Calculated properties

We ran PBEsol on HfTi2V3N6 (C2/m) and found that its unit cell volume is 222.1 Å³, its number of atoms in the cell is 24 and its volume per atom is 9.255 Å³. When monoclinic KGaTe2 (No. 15) is calculated with vdW-DF-cx, the cell volume V (Z = 16) is 2248 Å³. When monoclinic Mg2Si2Bi3Sb (No. 5) is calculated with HSE06, the cell volume V is 512.1 Å³ and the number of atoms in the cell is 16. When rhombohedral MnS (No. 166) is calculated with vdW-DF-cx, the unit cell volume (hexagonal axes) is 96.98 Å³ and the number of formula units Z is 3. We ran r2SCAN+rVV10 on hexagonal ZnPbTi4N2 (No. 187) and found that its unit-cell volume is 111.1 Å³, its number of atoms in the cell is 8 and its volume per atom is 13.89 Å³. When cubic WC (No. 198) is calculated with MACE-MPA-0 (machine-learned potential), the unit cell volume is 82.77 Å³ and the number of formula units Z is 4. When Au2CdBi (P4/mmm) is calculated with r²SCAN, the volume of the conventional unit cell (4 atoms) is 86.28 Å³. When orthorhombic ZrTiS4 (No. 59) is calculated with MACE-MPA-0 (machine-learned potential), the unit-cell volume (12 atoms) is 293.0 Å³.